{"compound": "C12H23BrO3", "space_group": "P-1", "method": "r2SCAN+rVV10", "principal component of the electric field gradient at the bromine site [×10²¹ V/m²]": 66.5, "electric field gradient asymmetry η at the bromine nucleus": 0.01, "magnitude of the Br quadrupole coupling constant [MHz]": 497, "highest pure quadrupole resonance frequency of bromine [MHz]": 248}
{"compound": "Ti2NbSi2", "space_group": "P4/mbm, tetragonal", "method": "DFT-r2SCAN", "principal component of the electric field gradient at the titanium site [×10²¹ V/m²]": -1.54, "electric field gradient asymmetry η at the titanium nucleus": 0.10, "magnitude of the Ti quadrupole coupling constant [MHz]": 9.21, "highest pure quadrupole resonance frequency of titanium [MHz]": 1.97, "principal component of the electric field gradient at the niobium site [×10²¹ V/m²]": 0.37, "electric field gradient asymmetry η at the niobium nucleus": 0.00}
{"compound": "SrMnOS", "space_group": "Cmc21", "method": "DFT-r2SCAN", "principal component of the electric field gradient at the strontium site [×10²¹ V/m²]": 6.15, "electric field gradient asymmetry η at the strontium nucleus": 0.73, "magnitude of the Sr quadrupole coupling constant [MHz]": 45.4, "highest pure quadrupole resonance frequency of strontium [MHz]": 7.22, "principal component of the electric field gradient at the manganese site [×10²¹ V/m²]": -6.95, "electric field gradient asymmetry η at the manganese nucleus": 0.38}
{"compound": "Cs3Np2OCl10", "space_group": "C2/m", "method": "r2SCAN+U", "principal component of the electric field gradient at the oxygen site [×10²¹ V/m²]": 2.70, "electric field gradient asymmetry η at the oxygen nucleus": 0.05, "magnitude of the O quadrupole coupling constant [MHz]": 1.67, "highest pure quadrupole resonance frequency of oxygen [MHz]": 0.502}
{"compound": "BaCo(AsO4)2", "space_group": "R-3, rhombohedral", "method": "r2SCAN+U", "principal component of the electric field gradient at the barium site [×10²¹ V/m²]": 14.4, "electric field gradient asymmetry η at the barium nucleus": 0.00, "magnitude of the Ba quadrupole coupling constant [MHz]": 82.4, "highest pure quadrupole resonance frequency of barium [MHz]": 41.2, "principal component of the electric field gradient at the cobalt site [×10²¹ V/m²]": 13.2, "electric field gradient asymmetry η at the cobalt nucleus": 0.01}
{"compound": "BaAg2InGa", "space_group": "Imm2, orthorhombic", "method": "DFT-r2SCAN", "principal component of the electric field gradient at the barium site [×10²¹ V/m²]": -3.62, "electric field gradient asymmetry η at the barium nucleus": 0.29, "magnitude of the Ba quadrupole coupling constant [MHz]": 20.7, "highest pure quadrupole resonance frequency of barium [MHz]": 10.5, "principal component of the electric field gradient at the indium site [×10²¹ V/m²]": 5.49, "electric field gradient asymmetry η at the indium nucleus": 0.47}
{"compound": "LaNiPdSn2", "space_group": "P4/nmm, tetragonal", "method": "DFT-r2SCAN", "principal component of the electric field gradient at the lanthanum site [×10²¹ V/m²]": 3.99, "electric field gradient asymmetry η at the lanthanum nucleus": 0.00, "magnitude of the La quadrupole coupling constant [MHz]": 19.9, "highest pure quadrupole resonance frequency of lanthanum [MHz]": 4.26, "principal component of the electric field gradient at the palladium site [×10²¹ V/m²]": -1.41, "electric field gradient asymmetry η at the palladium nucleus": 0.00}
{"compound": "Cs2NiO2", "space_group": "I4/mmm", "method": "r2SCAN+U+rVV10", "principal component of the electric field gradient at the cesium site [×10²¹ V/m²]": 7.13, "electric field gradient asymmetry η at the cesium nucleus": 0.01, "magnitude of the Cs quadrupole coupling constant [MHz]": 0.591, "highest pure quadrupole resonance frequency of cesium [MHz]": 0.127, "principal component of the electric field gradient at the nickel site [×10²¹ V/m²]": 0.25, "electric field gradient asymmetry η at the nickel nucleus": 0.02}
{"compound": "InTi2F8", "space_group": "Immm", "method": "r2SCAN+U", "principal component of the electric field gradient at the indium site [×10²¹ V/m²]": -1.84, "electric field gradient asymmetry η at the indium nucleus": 0.26, "magnitude of the In quadrupole coupling constant [MHz]": 34.3, "highest pure quadrupole resonance frequency of indium [MHz]": 5.69, "principal component of the electric field gradient at the titanium site [×10²¹ V/m²]": 0.42, "electric field gradient asymmetry η at the titanium nucleus": 0.19}
{"compound": "SrAgGa2Al", "space_group": "I-4m2, tetragonal", "method": "DFT-r2SCAN", "principal component of the electric field gradient at the strontium site [×10²¹ V/m²]": 1.85, "electric field gradient asymmetry η at the strontium nucleus": 0.00, "magnitude of the Sr quadrupole coupling constant [MHz]": 13.6, "highest pure quadrupole resonance frequency of strontium [MHz]": 2.27, "principal component of the electric field gradient at the silver site [×10²¹ V/m²]": -1.88, "electric field gradient asymmetry η at the silver nucleus": 0.00}
{"compound": "HfSe", "space_group": "P63/mmc, hexagonal", "method": "DFT-r2SCAN", "principal component of the electric field gradient at the hafnium site [×10²¹ V/m²]": 2.91, "electric field gradient asymmetry η at the hafnium nucleus": 0.00, "magnitude of the Hf quadrupole coupling constant [MHz]": 237, "highest pure quadrupole resonance frequency of hafnium [MHz]": 50.8, "principal component of the electric field gradient at the selenium site [×10²¹ V/m²]": 9.89, "electric field gradient asymmetry η at the selenium nucleus": 0.00}
{"compound": "YBCO-247 (Ba4Y2Cu7O15)", "method": "DFT-r2SCAN", "principal component of the electric field gradient at the yttrium site [×10²¹ V/m²]": -1.90, "electric field gradient asymmetry η at the yttrium nucleus": 0.62}
{"compound": "CrP2O6", "space_group": "C2/c", "method": "r2SCAN+U", "principal component of the electric field gradient at the chromium site [×10²¹ V/m²]": 3.67, "electric field gradient asymmetry η at the chromium nucleus": 0.10, "magnitude of the Cr quadrupole coupling constant [MHz]": 13.3, "highest pure quadrupole resonance frequency of chromium [MHz]": 6.67, "principal component of the electric field gradient at the phosphorus site [×10²¹ V/m²]": -6.54, "electric field gradient asymmetry η at the phosphorus nucleus": 0.65}
{"compound": "SrGaAsO", "space_group": "P63mc", "method": "DFT-r2SCAN", "principal component of the electric field gradient at the strontium site [×10²¹ V/m²]": 8.15, "electric field gradient asymmetry η at the strontium nucleus": 0.00, "magnitude of the Sr quadrupole coupling constant [MHz]": 60.1, "highest pure quadrupole resonance frequency of strontium [MHz]": 10.0, "principal component of the electric field gradient at the gallium site [×10²¹ V/m²]": -4.19, "electric field gradient asymmetry η at the gallium nucleus": 0.00}
{"compound": "Ta2Cr3Ge", "space_group": "P63/mmc", "method": "DFT-r2SCAN", "principal component of the electric field gradient at the tantalum site [×10²¹ V/m²]": -10.8, "electric field gradient asymmetry η at the tantalum nucleus": 0.00, "magnitude of the Ta quadrupole coupling constant [MHz]": 828, "highest pure quadrupole resonance frequency of tantalum [MHz]": 177, "principal component of the electric field gradient at the chromium site [×10²¹ V/m²]": 5.51, "electric field gradient asymmetry η at the chromium nucleus": 0.40}
{"compound": "Y2Ni3Al9", "space_group": "C2/c, monoclinic", "method": "DFT-r2SCAN", "principal component of the electric field gradient at the yttrium site [×10²¹ V/m²]": -1.13, "electric field gradient asymmetry η at the yttrium nucleus": 0.63}
{"compound": "CuHgSCl", "space_group": "Pmma, orthorhombic", "method": "r2SCAN+rVV10", "principal component of the electric field gradient at the copper site [×10²¹ V/m²]": 4.82, "electric field gradient asymmetry η at the copper nucleus": 0.19, "magnitude of the Cu quadrupole coupling constant [MHz]": 25.6, "highest pure quadrupole resonance frequency of copper [MHz]": 12.9, "principal component of the electric field gradient at the sulfur site [×10²¹ V/m²]": -9.37, "electric field gradient asymmetry η at the sulfur nucleus": 0.27}
{"compound": "Sc6Mg2CO", "space_group": "Fm-3m, cubic", "method": "DFT-r2SCAN", "principal component of the electric field gradient at the scandium site [×10²¹ V/m²]": -4.58, "electric field gradient asymmetry η at the scandium nucleus": 0.00, "magnitude of the Sc quadrupole coupling constant [MHz]": 24.4, "highest pure quadrupole resonance frequency of scandium [MHz]": 5.22, "principal component of the electric field gradient at the magnesium site [×10²¹ V/m²]": 0.00, "principal component of the electric field gradient at the carbon site [×10²¹ V/m²]": 0.00}
{"compound": "CaNi4AsP2", "space_group": "P4/mmm", "method": "DFT-r2SCAN", "principal component of the electric field gradient at the phosphorus site [×10²¹ V/m²]": 6.22, "electric field gradient asymmetry η at the phosphorus nucleus": 0.00}
{"compound": "Rb2OsF6", "space_group": "P-3m1, trigonal", "method": "DFT-r2SCAN", "principal component of the electric field gradient at the rubidium site [×10²¹ V/m²]": -1.12, "electric field gradient asymmetry η at the rubidium nucleus": 0.07, "magnitude of the Rb quadrupole coupling constant [MHz]": 3.60, "highest pure quadrupole resonance frequency of rubidium [MHz]": 1.80, "principal component of the electric field gradient at the fluorine site [×10²¹ V/m²]": 13.9, "electric field gradient asymmetry η at the fluorine nucleus": 0.38}
{"compound": "La2CdB10O19", "space_group": "C2, monoclinic", "method": "DFT-r2SCAN", "principal component of the electric field gradient at the lanthanum site [×10²¹ V/m²]": -12.1, "electric field gradient asymmetry η at the lanthanum nucleus": 0.33, "magnitude of the La quadrupole coupling constant [MHz]": 60.2, "highest pure quadrupole resonance frequency of lanthanum [MHz]": 12.7, "principal component of the electric field gradient at the cadmium site [×10²¹ V/m²]": -7.25, "electric field gradient asymmetry η at the cadmium nucleus": 0.39}
{"compound": "Li3LuI6", "space_group": "C2, monoclinic", "method": "r2SCAN+rVV10", "principal component of the electric field gradient at the lutetium site [×10²¹ V/m²]": -1.83, "electric field gradient asymmetry η at the lutetium nucleus": 0.03, "magnitude of the Lu quadrupole coupling constant [MHz]": 154, "highest pure quadrupole resonance frequency of lutetium [MHz]": 33.1}
{"compound": "CsRb2ScI6", "space_group": "R3, rhombohedral", "method": "r2SCAN+rVV10", "principal component of the electric field gradient at the cesium site [×10²¹ V/m²]": 3.88, "electric field gradient asymmetry η at the cesium nucleus": 0.00, "magnitude of the Cs quadrupole coupling constant [MHz]": 0.322, "highest pure quadrupole resonance frequency of cesium [MHz]": 0.069, "principal component of the electric field gradient at the scandium site [×10²¹ V/m²]": 0.026, "electric field gradient asymmetry η at the scandium nucleus": 0.00}
{"compound": "CsRb2I2Br", "space_group": "I4/mmm", "method": "r2SCAN+rVV10", "principal component of the electric field gradient at the bromine site [×10²¹ V/m²]": 1.54, "electric field gradient asymmetry η at the bromine nucleus": 0.00, "magnitude of the Br quadrupole coupling constant [MHz]": 11.5, "highest pure quadrupole resonance frequency of bromine [MHz]": 5.77}
{"compound": "C17H12F4O", "space_group": "P-1, triclinic", "method": "r2SCAN+rVV10", "principal component of the electric field gradient at the oxygen site [×10²¹ V/m²]": -19.7, "electric field gradient asymmetry η at the oxygen nucleus": 0.88, "magnitude of the O quadrupole coupling constant [MHz]": 12.2, "highest pure quadrupole resonance frequency of oxygen [MHz]": 3.28}
{"compound": "La2YPt9", "space_group": "R-3m, rhombohedral", "method": "DFT-r2SCAN", "principal component of the electric field gradient at the yttrium site [×10²¹ V/m²]": 11.4, "electric field gradient asymmetry η at the yttrium nucleus": 0.00}
{"compound": "BaZr4Se8", "space_group": "R-3m, rhombohedral", "method": "r2SCAN+rVV10", "principal component of the electric field gradient at the barium site [×10²¹ V/m²]": -7.73, "electric field gradient asymmetry η at the barium nucleus": 0.00, "magnitude of the Ba quadrupole coupling constant [MHz]": 44.1, "highest pure quadrupole resonance frequency of barium [MHz]": 22.1}
{"compound": "ScHfZn2", "space_group": "P4/mmm, tetragonal", "method": "DFT-r2SCAN", "principal component of the electric field gradient at the scandium site [×10²¹ V/m²]": -1.19, "electric field gradient asymmetry η at the scandium nucleus": 0.00, "magnitude of the Sc quadrupole coupling constant [MHz]": 6.32, "highest pure quadrupole resonance frequency of scandium [MHz]": 1.35, "principal component of the electric field gradient at the hafnium site [×10²¹ V/m²]": 5.77, "electric field gradient asymmetry η at the hafnium nucleus": 0.00}
{"compound": "NiP3O9", "space_group": "Pccn, orthorhombic", "method": "r2SCAN+U", "principal component of the electric field gradient at the nickel site [×10²¹ V/m²]": -6.46, "electric field gradient asymmetry η at the nickel nucleus": 0.41, "magnitude of the Ni quadrupole coupling constant [MHz]": 25.3, "highest pure quadrupole resonance frequency of nickel [MHz]": 13.0}
{"compound": "InSb3S6", "space_group": "Cmc21, orthorhombic", "method": "r2SCAN+rVV10", "principal component of the electric field gradient at the indium site [×10²¹ V/m²]": 8.57, "electric field gradient asymmetry η at the indium nucleus": 0.83, "magnitude of the In quadrupole coupling constant [MHz]": 160, "highest pure quadrupole resonance frequency of indium [MHz]": 25.1}
{"compound": "LaRhPdSbAs", "space_group": "P4/nmm, tetragonal", "method": "DFT-r2SCAN", "principal component of the electric field gradient at the antimony site [×10²¹ V/m²]": -16.4, "electric field gradient asymmetry η at the antimony nucleus": 0.00, "magnitude of the Sb quadrupole coupling constant [MHz]": 215, "highest pure quadrupole resonance frequency of antimony [MHz]": 64.5, "principal component of the electric field gradient at the arsenic site [×10²¹ V/m²]": 0.38, "electric field gradient asymmetry η at the arsenic nucleus": 0.00}
{"compound": "Rb2U2O7", "space_group": "P21/c", "method": "DFT-r2SCAN", "principal component of the electric field gradient at the rubidium site [×10²¹ V/m²]": -3.73, "electric field gradient asymmetry η at the rubidium nucleus": 0.55, "magnitude of the Rb quadrupole coupling constant [MHz]": 12.0, "highest pure quadrupole resonance frequency of rubidium [MHz]": 6.31, "principal component of the electric field gradient at the uranium site [×10²¹ V/m²]": -63.2, "electric field gradient asymmetry η at the uranium nucleus": 0.66}